DFT results

We ran r2SCAN+D3(BJ) on cubic CsPbCl3 [Pm-3m, cubic] and found that its cell volume is 179.8 Å³ and its number of formula units Z is 1.
We ran PET-OMat-S+D3(BJ) (machine-learned potential) on Hg1 Se4 Te1 Zn4 [Cm, monoclinic] and found that its cell volume is 497.3 Å³ and its number of formula units Z is 2.
We ran PET-OMat-S (machine-learned potential) on ThRhGa [P-62m] and found that its cell volume is 186.9 Å³, its number of formula units Z is 3 and its volume per atom is 20.76 Å³.
We ran SevenNet-l3i5 (machine-learned potential) on Na1 O1 Rb5 S1 Te1 [P4mm, tetragonal] and found that its cell volume is 391.4 Å³ and its number of formula units Z is 1.